Formula & Symmetry & Functional & Result \\
\hline
Tl₂PbCu(NO₂)₆ & Fmmm & r2SCAN+U & nearest neighbours (N–O) 1.24 Å; nearest neighbours (Cu–N) 2.05 Å; nearest neighbours (Pb–O) 2.76 Å; nearest neighbours (Tl–O) 3.07 Å \\
PrPt2B2C & I4/mmm & DFT-r2SCAN & nearest neighbours (B–C) 1.48 Å; nearest neighbours (Pt–B) 2.28 Å; nearest neighbours (Pr–C) 2.73 Å \\
Y₆PdTe₂ & P6̄2m & r2SCAN+rVV10 & nearest neighbours (Y–Pd) 2.87 Å; nearest neighbours (Y–Te) 3.23 Å \\
FrBiO₃ & R3̄ & DFT-r2SCAN & nearest neighbours (Bi–O) 2.13 Å; nearest neighbours (Fr–O) 2.90 Å \\
La₈O₃N₄ & C2/m & DFT-r2SCAN & nearest neighbours (La–N) 2.52 Å; nearest neighbours (La–O) 2.61 Å \\
CsNa2CrS4 & I-42m & r2SCAN+rVV10 & nearest neighbours (Cr–S) 2.12 Å; nearest neighbours (Na–S) 2.79 Å; nearest neighbours (Cs–S) 3.50 Å \\
LaCuBN & P4/nmm & DFT-r2SCAN & nearest neighbours (B–N) 1.43 Å; nearest neighbours (Cu–B) 2.27 Å; nearest neighbours (La–N) 2.54 Å \\
PrOs2 & P63/mmc & DFT-r2SCAN & nearest neighbours (Os–Os) 2.63 Å; nearest neighbours (Pr–Os) 3.14 Å \\
YMgInTe₃ & Cmcm & r2SCAN+rVV10 & nearest neighbours (Mg–Te) 2.74 Å; nearest neighbours (Y–Te) 3.10 Å; nearest neighbours (In–Te) 3.45 Å \\
lanthanum cobaltate (LaCoO₃) & C2/c & r2SCAN+U & nearest neighbours (Co–O) 1.88 Å; nearest neighbours (La–O) 2.46 Å \\
Rb₄P₂O₇ & P6₃/mmc & DFT-r2SCAN & nearest neighbours (P–O) 1.52 Å; nearest neighbours (Rb–O) 2.74 Å \\
AuCu3-type ThSn₃ & Pm3̄m & DFT-r2SCAN & nearest neighbours (Th–Sn) 3.35 Å \\
Zr₅Ni₂Al & I4/mmm & DFT-r2SCAN & nearest neighbours (Zr–Ni) 2.75 Å; nearest neighbours (Zr–Al) 3.09 Å \\
Ba₂Pd₄GaSn₃ & P4̄m2 & DFT-r2SCAN & nearest neighbours (Pd–Ga) 2.69 Å; nearest neighbours (Pd–Sn) 2.69 Å; nearest neighbours (Ba–Ga) 3.56 Å \\
RhSbS₃ & Pnma & DFT-r2SCAN & nearest neighbours (Rh–S) 2.35 Å; nearest neighbours (Sb–S) 2.53 Å \\
C16H12N2NiO8S4 & P-1 & r2SCAN+rVV10 & nearest neighbours (H–O) 1.01 Å; nearest neighbours (N–H) 1.03 Å; nearest neighbours (H–C) 1.08 Å; nearest neighbours (C–O) 1.21 Å; nearest neighbours (C–C) 1.38 Å; nearest neighbours (C–S) 1.70 Å \\